Cs4TeS5 [#1]
functional: r2SCAN meta-GGA
conventional cell volume: 725.2 Å³
number of formula units Z: 2
volume per atom: 36.26 Å³

RuRhAl2 [#123]
functional: r2SCAN meta-GGA
conventional cell volume: 52.84 Å³
number of formula units Z: 1

CsLu7Se11 [#64]
functional: r2SCAN+D3
conventional cell volume: 4247 Å³
number of formula units Z: 8

Fr3HCl2 [#164]
functional: HSE06 hybrid DFT
conventional cell volume (6 atoms): 257.1 Å³
volume per atom: 42.86 Å³

HfRuVN3 [#44]
functional: PET-OMat-S (machine-learned potential)
conventional cell volume: 129.4 Å³
number of formula units Z: 2

Mn11O12 [#129]
functional: r2SCAN+U
conventional cell volume (46 atoms): 511.5 Å³

Ru3Ga [#5]
functional: r2SCAN meta-GGA
conventional cell volume: 658.1 Å³
number of atoms in the cell: 48

YGa7N8 [#65]
functional: DFT (PBEsol)
conventional cell volume (Z = 2): 322.5 Å³
volume per atom: 10.08 Å³

vacancy-ordered double perovskite Cs2TeBr6 [#225]
functional: r2SCANh
conventional cell volume (Z = 4): 1352 Å³
volume per atom: 37.55 Å³

GeSi13 [Cm]
functional: DFT-LDA
conventional cell volume: 551.8 Å³
number of atoms in the cell: 28

Li2BiCu4O8 [P2/c]
functional: r2SCAN meta-GGA
conventional cell volume (30 atoms): 348.3 Å³
volume per atom: 11.61 Å³

Hg3Zn2Te5 [#44]
functional: r2SCAN meta-GGA
conventional cell volume: 651.1 Å³
number of formula units Z: 2

Li4MgN3H3 [#44]
functional: r2SCAN meta-GGA
conventional cell volume (22 atoms): 182.4 Å³

LiFeS2 [#122]
functional: DFT (PBEsol)
conventional cell volume: 303.1 Å³
number of formula units Z: 4

NiAl6 [R-3]
functional: TM
conventional cell volume (hexagonal axes, 21 atoms): 305.9 Å³

RbLaAsCl [#160]
functional: DFT (PBEsol)
conventional cell volume (hexagonal axes, 12 atoms): 393.3 Å³

TiRhZn [#164]
functional: r2SCAN+rVV10
conventional cell volume: 85.63 Å³
number of formula units Z: 2

La4RuZn2 [#12]
functional: PET-OMAD-S (machine-learned potential)
conventional cell volume: 344.3 Å³
number of atoms in the cell: 14
volume per atom: 24.59 Å³

YCoH6 [#166]
functional: r2SCAN meta-GGA
conventional cell volume (hexagonal axes): 176.3 Å³
number of atoms in the cell: 24

CuIn [P6/mmm]
functional: optB86b-vdW
conventional cell volume: 111.7 Å³
number of atoms in the cell: 6

Cd3Hg3S4Te2 [#156]
functional: SOGGA
conventional cell volume: 332.2 Å³
number of atoms in the cell: 12

Ni2P [#189]
functional: r2SCAN+rVV10
conventional cell volume (Z = 3): 97.20 Å³

La6As2SbBi2P [#12]
functional: r2SCAN meta-GGA
conventional cell volume (24 atoms): 783.4 Å³

EuSe2 [I4/mcm]
functional: HSE06+D3
conventional cell volume: 303.0 Å³
number of atoms in the cell: 12
volume per atom: 25.25 Å³